TiMgCs₂Te₄ in C2/c
functional: r2SCAN+rVV10
net magnetic moment μ: 0.00 μB per atom

VGa₂O₄ in Imma
functional: r2SCAN+U
net magnetic moment μ: 0.00 μB per atom

GaZnY₂ in Amm2
functional: PET-MAD-S 1.6 (machine-learned potential)
minimum optical phonon frequency ω_min at the Γ point (imaginary modes negative): 97.71 1/cm

AuCuPdNi in I4̄m2
functional: r2SCAN meta-GGA
Fermi-level DOS including spin-orbit effects: 0.63 per eV per atom

SnKRbBr₄ in I4mm
functional: r2SCAN+rVV10
E_hull: 87 meV atom⁻¹
cohesive energy of the solid: 3.02 eV atom⁻¹
density: 3.39 g/cm^3
formation energy per atom including spin-orbit coupling: -1.426 eV atom⁻¹

Sn₂PtLaSi in I4mm, on the lattice of LaPtGe2Si
functional: HSE06 hybrid DFT
density of states within about 0.2 eV of the Fermi energy: 0.211 states/eV per atom

LiRaLaTeO6 in F-43m
functional: HSE06 hybrid DFT
calculated minimum vertical gap between the valence and conduction bands: 5.16 eV
calculated E_g^SOC: 5.07 eV
calculated direct band gap with SOC: 5.09 eV

CdAg₂GeTe₃Se in Cm
functional: DFT (PBEsol)
V/N: 29.7 Å^3/atom

AlRh₂Sc in Fm3̄m
functional: r2SCAN meta-GGA
free-carrier plasma frequency: 2.8 eV
Fermi-surface rms of the electron group velocity: 0.63 ×10⁶ m/s
N(E_F) for both spins: 0.11 per eV per atom
λ_ep: 0.05
electron–phonon transport coupling constant λ_tr: 0.05
phonon energy ħω where cumulative λ_tr(ω) reaches λ_tr/2: 22 meV

InRuLi₂ in F4̄3m
functional: HSE06 hybrid DFT
minimum optical phonon frequency ω_min at the Γ point (imaginary modes negative): 172.1 1/cm

GaAlCu₂STe₃ in P1
functional: r2SCAN meta-GGA
density: 5.327 g/cm^3
mean NN distance: 2.413 angstrom
a-axis length: 5.855 angstrom
lattice parameter b: 5.859 angstrom
c: 7.095 angstrom
mean separation ⟨d⟩ between aluminum and its 4 closest neighbors: 2.548 angstrom

Pu₂LaF₁₁ in Ibam
functional: r2SCAN+U
average QTAIM atomic volume of La: 17.8 Å^3
average QTAIM atomic volume of Pu: 15.8 Å^3
average QTAIM atomic volume of F: 16.0 Å^3

cubic cobalt(II,III) oxide
functional: r2SCAN0
single-crystal elastic constant C33: 305 GPa
single-crystal elastic constant C44: 126 GPa
single-crystal elastic constant C66: 126 GPa

Zn₂TeSe in P4̄m2, (112) surface
functional: r2SCAN+rVV10
VBM depth below vacuum: 5.61 eV

SrMgNiH4 in P213, holes
functional: HSE06 with spin–orbit coupling
thermopower at 600 K for a doping level of 1e+18 cm⁻³: 777 μV/K
thermopower at 600 K for a doping level of 1e+19 cm⁻³: 579 μV/K
thermopower at 600 K for a doping level of 1e+20 cm⁻³: 381 μV/K
thermopower at 600 K for a doping level of 1e+21 cm⁻³: 185 μV/K

La4RuAu3 in Pm
functional: r2SCAN meta-GGA
unscreened plasma frequency: 2.68 eV
RMS Fermi velocity: 3.14 ×10⁵ m/s
product of electrical resistivity ρ and carrier mean free path λ: 23.1 ×10⁻¹⁶ Ω m²
ħω_p,min: 2.44 eV
plasma frequency along the direction where it is highest: 2.92 eV
best-axis ρλ: 19.7 ×10⁻¹⁶ Ω m²